Compound; Space group; Method; Remark; Energy relative to the composition-weighted average of Zr₄AgGa and Zr₄AuGa in their I422 forms [meV atom⁻¹]
Zr₈AgAuGa₂; P422, No. 89; WC; doubtful: it includes the strain energy of another functional's geometry; 1.136